rutile GeO₂, S-on-O substitution, in the growth that favours it most by r²SCAN with HSE06 band edges => formation energy at the VBM for charge state 0 3.87 eV
Ge(SeO3)2 [P21/c], Ga on Ge's site, in the growth that favours it most by r²SCAN with HSE06 band edges => formation energy at the VBM for charge state +2 0.89 eV, formation energy at the VBM for charge state 0 1.40 eV, formation energy at the VBM for charge state -1 2.77 eV
SrCa₅O₆ [C2/m, no. 12], Li-on-Ca substitution, site 4h at 0 0.17 0.5, in the growth that favours it most by r²SCAN with HSE06 band edges (remark: further charges may be stable) => formation energy at the VBM for charge state +1 2.25 eV, formation energy at the VBM for charge state 0 1.57 eV, formation energy at the VBM for charge state -1 2.50 eV
Cu₂GaAlTe₄ [I4̄, no. 82], Al-on-Ga antisite, in the growth that favours it most by r²SCAN+rVV10 with HSE06 band edges => formation energy at the VBM for charge state 0 0.00 eV
Ag₂MgSnS₄ [I4̄, no. 82], interstitial H, in the growth that favours it most by r²SCAN with HSE06 band edges (remark: further charges may be stable) => formation energy at the VBM for charge state +1 0.19 eV, formation energy at the VBM for charge state -1 3.26 eV
CsNa₈B₂₁O₃₆ [I4̄, no. 82], interstitial H, in the growth that favours it most by r²SCAN with HSE06 band edges => formation energy at the VBM for charge state +1 -2.06 eV, formation energy at the VBM for charge state -1 5.68 eV
Ag₂Zn₃F₈ [C2/m, no. 12], Ag self-interstitial, in the growth that favours it most by r²SCAN with HSE06 band edges => formation energy at the VBM for charge state +1 -1.36 eV
LiTa₃O₈ [C2/c, no. 15], Ta-on-Li antisite, in the growth that favours it most by r²SCAN with HSE06 band edges (remark: further charges may be stable) => formation energy at the VBM for charge state +4 -15.24 eV, formation energy at the VBM for charge state +3 -11.14 eV, formation energy at the VBM for charge state +2 -6.95 eV
Ca₂ZrTiSi₂O₁₀ [P1̄, no. 2], Mn-on-Zr substitution, in the growth that favours it most by r²SCAN with HSE06 band edges (remark: further charges may be stable) => formation energy at the VBM for charge state -2 7.45 eV
Ag₂CdSiSe₂S₂ [C2, no. 5], F-on-S substitution, in the growth that favours it most by r²SCAN with HSE06 band edges => formation energy at the VBM for charge state +1 0.30 eV, formation energy at the VBM for charge state 0 1.69 eV, formation energy at the VBM for charge state -1 2.81 eV
Ca₂TiSnSi₂O₁₀ [P1̄, no. 2], vacant Si site, in the growth that favours it most by r²SCAN with HSE06 band edges (remark: further charges may be stable) => formation energy at the VBM for charge state -2 10.58 eV, formation energy at the VBM for charge state -3 13.10 eV, formation energy at the VBM for charge state -4 15.95 eV
LaMg₂NbN₄ [Pmn2₁, no. 31], vacant N site, site 4b at 0.22 0.66 0.61, in the growth that favours it most by r²SCAN with HSE06 band edges (remark: further charges may be stable) => formation energy at the VBM for charge state -3 12.78 eV
Cd₄Te₃Se [P4̄3m, no. 215], Tb-on-Cd substitution, in the growth that favours it most by r²SCAN+rVV10 with HSE06 band edges (remark: further charges may be stable) => formation energy at the VBM for charge state +1 0.53 eV, formation energy at the VBM for charge state 0 1.95 eV
SrCu₂GeS₄ [P3₂21, no. 154], Sb-on-Ge substitution, in the growth that favours it most by r²SCAN with HSE06 band edges => formation energy at the VBM for charge state +1 0.38 eV, formation energy at the VBM for charge state 0 1.55 eV, formation energy at the VBM for charge state -1 2.91 eV
CaTe2O5 [P21/c], N on O's site, site 4e at 0.2 0.52 0.85, in the growth that favours it most by r²SCAN with HSE06 band edges => formation energy at the VBM for charge state +3 1.15 eV, formation energy at the VBM for charge state +2 1.52 eV, formation energy at the VBM for charge state +1 2.65 eV, formation energy at the VBM for charge state 0 3.99 eV, formation energy at the VBM for charge state -1 5.52 eV
PKU-5 (Al4B6O15), interstitial O, in the growth that favours it most by r²SCAN with HSE06 band edges => formation energy at the VBM for charge state +1 2.28 eV, formation energy at the VBM for charge state 0 2.70 eV, formation energy at the VBM for charge state -1 5.26 eV, formation energy at the VBM for charge state -2 8.79 eV